{"compound": "Sr2YMnS5", "space_group": "Cmc21", "method": "DFT-r2SCAN", "calculated energy band gap [eV]": 0.2}
{"compound": "Ge3 Si10 Sn1", "space_group": "R3m", "system": "C on the Si site (C_Si) (site 7 of 10), on 1 of 30 sublattice sites", "method": "DFT-HSE06", "substitution energy [eV]": 1.9}
{"compound": "Pnnm CuSe2(010) on I-42m Cu2ZnGeSe4(103)", "method": "r2SCAN+rVV10 with HSE06 band edges", "remark": "this method failed a lab check: a barrier's change between two metals on one substrate", "n-type barrier height [eV]": 0.40, "p-type barrier height [eV]": 0.39}
{"compound": "In2 S2 Se1 Si1", "space_group": "C2/m", "method": "r2SCAN+rVV10", "energy above the convex hull [meV/atom]": 132, "atomisation energy per atom [eV per atom]": 3.67, "density ρ [g/cm³]": 4.25}
{"compound": "CuAu-ordered copper aluminium diselenide", "method": "DD-r2SCANH with spin-orbit coupling", "smallest vertical gap relative to the band gap E_g, both from DD-r2SCANH [eV]": 0.00}
{"compound": "Li1 Pb1 S3 Y1", "space_group": "C2/m", "method": "DFT-r2SCAN", "electron DOS effective mass [m_e]": 0.45, "N_c at 300 K [cm^-3]": 7.6e+18, "energy distance from the lowest conduction band to the next [eV]": 0.70, "hole mass [m_e]": 0.41, "density-of-states mass m_d* for holes [m_e]": 0.46, "N_v at 300 K [cm^-3]": 7.8e+18}
{"compound": "In1 Rh1 Ti2", "space_group": "P4/mmm", "method": "DFT-r2SCAN", "logarithmic volume derivative of the magnetic moment": 1.43, "incompressibility K [GPa]": 130}
{"compound": "AlB2-type CrB2", "space_group": "P6/mmm", "system": "-1.5% biaxial strain in the (0001) plane", "measured": "unstrained CrB2 (P6/mmm): density = 5.22 g/cm³ (pycnometry); unstrained CrB2 (hexagonal, P6/mmm): a = 2.969 Å", "method": "DFT-PBEsol", "length of lattice vector a [Å]": 2.912, "unit-cell parameter c [Å]": 2.990, "density ρ [g/cm³]": 5.568, "average distance from each atom to its closest neighbor [Å]": 1.871, "shortest bond length from B to its first coordination sphere [Å]": 1.681, "longest B–neighbour distance in the first coordination sphere [Å]": 1.681}